crystal & space group & case & functional & remark & result \\
\hline
CuAuGa2S4 & I-4 & holes & r2SCAN + spin-orbit coupling & The undoped crystal's own electrons and holes change the coefficient by 10 μV/K or more up to 10¹⁹ per cm³ at 900 K, and the second set's often at heavier doping and lower temperature too. Those values hang on the gap, and on giving electrons and holes the same relaxation time. r2SCAN usually makes a gap too narrow. HSE06 gives these bands a gap of 1.59 eV & maximum S²σ/τ at 300 K 11 ×10¹⁰ W/(m K² s); maximum S²σ/τ at 600 K 33 ×10¹⁰ W/(m K² s); maximum S²σ/τ at 900 K 50 ×10¹⁰ W/(m K² s) \\
HfNb2Au6 & R-3m & - & r2SCAN & - & spectral reflectance R(λ) at 450 nm 54 %; spectral reflectance R(λ) at 550 nm 61 %; spectral reflectance R(λ) at 633 nm 62 %; spectral reflectance R(λ) at 650 nm 62 % \\
KSnPS4 & P21/c & at a temperature of 300 K & r2SCAN & - & κL 0.44 W/m-K; phonon thermal conductivity of the isotopically pure crystal 0.44 W/m-K; lattice thermal conductivity at a grain size of 100 nm 0.42 W/m-K; phonon thermal diffusivity 0.32 mm²/s; isochoric volumetric heat capacity 1.37 MJ/(m³ K); mode-heat-capacity-weighted average anharmonic linewidth as a percentage of frequency 8.0 \\
Sr4Pt3Si & Pmm2 & - & r2SCAN & - & zz component of the Si electric-field-gradient tensor in its principal axis system -1.42 ×10²¹ V/m² \\
CuTi2O5 & C2/c & - & G0W0 from HSE06 & - & smallest same-spin direct gap from G0W0 on top of HSE06 3.98 eV; CBM exchange splitting (G0W0, HSE06 starting point) 0.00 eV; Eg (G0W0/HSE06) 3.93 eV; VBM spin splitting (G0W0, HSE06 starting point) 0.00 eV \\
Ba6Sc2Al4O15 & P2/c & aluminum on the scandium site (Al_{Sc}) & r2SCAN with HSE06 band edges & further charges may be stable & charge-state transition level (+/0) referenced to the VBM 1.12 eV; charge-state transition level (+/0) under the CBM 4.25 eV; charge-state transition level (0/2-) referenced to the VBM 5.04 eV; charge-state transition level (0/2-) under the CBM 0.33 eV \\
SmAuO3 & Pm-3m & - & TM & - & spin polarisation near the Fermi level 91.47 %; maximum site-projected spin moment 5.266 μ_B \\
La2InGe3Al4 & Amm2 & - & HSE06 & - & softest optical mode frequency at q = 0 (negative if unstable) 51.15 1/cm \\
MnRhTe & F-43m & - & HSE06 & - & calculated band gap 0.00 eV \\
Ba2Co(AsO4)2 & P-1 & at a temperature of 300 K & r2SCAN+U & - & percentage ratio of third-order to harmonic forces under classical thermal sampling 16; Γ_4ph as a percentage of Γ_total for heat-carrying phonons 11; percentage of lattice thermal conductivity from wave-like tunnelling 11 \\
MnPd4Cu3 & P4/mmm & - & r2SCAN & - & calculated band gap 0.00 eV \\
Sc4Ni2RhZn & R-3m & - & r2SCAN & - & elastic constant C11 176 GPa; elastic constant C12 83.3 GPa; elastic constant C13 78.3 GPa; elastic constant C33 178 GPa; elastic constant C44 51.9 GPa; elastic constant C14 -0.2 GPa \\
K2Cd3O4 & C2/c & - & r2SCAN & - & average volume of potassium atoms by Bader partitioning 19.3 Å3; average volume of cadmium atoms by Bader partitioning 17.8 Å3; average volume of oxygen atoms by Bader partitioning 15.8 Å3 \\
CaIrO3 & Pnma & (100) surface, ending in 2 O over Ca & r2SCAN & - & O surface-atom displacement along the outward normal, referenced to the slab center 0.06 Å \\
Y4N2SeS2 & C2/m & positive charge carriers (holes) & HSE06 + spin-orbit coupling & - & 600 K Seebeck coefficient when doped to 1e+18 carriers per cubic centimeter 579 μV/K; 600 K Seebeck coefficient when doped to 1e+19 carriers per cubic centimeter 382 μV/K; 600 K Seebeck coefficient when doped to 1e+20 carriers per cubic centimeter 196 μV/K; 600 K Seebeck coefficient when doped to 1e+21 carriers per cubic centimeter 53 μV/K \\
Rb2Pu3O8(TeO3)2 & P-1 & - & r2SCAN shifted to the HSE06 gap & - & n∞ 1.94; electronic part of the relative permittivity (εel) 3.75; index of refraction n for 589 nm light 2.02; birefringence in the long-wavelength limit 0.124; birefringence at 589 nm 0.159; V-number 13 \\